Simulation summary

Co3Ni3Cu (#8) / PBEsol / conventional cell volume (14 atoms): 147.3 Å³
InVO4 (I41/a) / PBEsol / conventional cell volume: 262.1 Å³ / number of atoms in the cell: 24
Mg2STe (#186) / PBEsol+D3(BJ) / conventional cell volume: 216.2 Å³ / number of atoms in the cell: 8
CaPt3B (P4mm) / HSE06 / conventional cell volume: 78.26 Å³ / number of atoms in the cell: 5
I2O5 (Cm) / r²SCAN / conventional cell volume: 256.5 Å³ / number of atoms in the cell: 14
Ge2BiGaTe5 (P3m1) / LDA / conventional cell volume (9 atoms): 247.6 Å³ / volume per atom: 27.52 Å³
TiMoCo2Si2 (#31) / r2SCAN+rVV10 / conventional cell volume: 149.3 Å³ / number of formula units Z: 2
Cu2MnSiS3Te (#8) / r2SCAN+rVV10 (remark: not the ground state) / conventional cell volume: 320.2 Å³ / number of formula units Z: 2 / volume per atom: 20.01 Å³
NaAgBiCl5 (#15) / r2SCAN+rVV10 / conventional cell volume (32 atoms): 879.0 Å³
PbO2 (Fm-3m) / PBE / conventional cell volume: 158.0 Å³ / number of formula units Z: 4
EuPdSi3 (#65) / PBE+U / conventional cell volume: 388.0 Å³ / number of formula units Z: 4
Mg5HgS4Te2 (P3m1) / MACE-MPA-0+D3(BJ) (machine-learned potential) / conventional cell volume (Z = 1): 317.1 Å³
PdCl2 (C2/m) / vdW-DF2 (remark: doubtful: it relaxed to a cell whose proportions differ from the given one's by over 8%) / conventional cell volume: 156.9 Å³ / number of formula units Z: 2
Ag3Sb (Pmm2) / r²SCAN / conventional cell volume (Z = 1): 78.73 Å³ / volume per atom: 19.68 Å³
CdPa2PuO8 (I-4m2) / r²SCAN / conventional cell volume: 311.5 Å³ / number of formula units Z: 2
Fr2Rb2Ag4TeSe3 (#8) / r²SCAN / conventional cell volume: 791.2 Å³ / number of formula units Z: 2
K2LiScI2Br4 (#87) / PBEsol / conventional cell volume (Z = 2): 616.8 Å³
orthorhombic silver(I) sulfate / r²SCAN / conventional cell volume (56 atoms): 766.1 Å³
TiNiSb (F-43m) / r2SCANh / conventional cell volume (12 atoms): 206.5 Å³
Be4Zn2Se5Te (#156) / PBEsol / conventional cell volume: 235.2 Å³ / number of formula units Z: 1
wurtzite beryllium sulphide (#186) / PBEsol / conventional cell volume (4 atoms): 56.70 Å³ / volume per atom: 14.18 Å³
rock-salt InN (Fm-3m) / LDA / conventional cell volume (8 atoms): 99.20 Å³ / volume per atom: 12.40 Å³
TiW3Al2C2 (P3m1) / PET-OMat-S (machine-learned potential) / conventional cell volume (8 atoms): 108.0 Å³
C16 Zr2Ni (#140) / rVV10 / conventional cell volume: 225.2 Å³ / number of atoms in the cell: 12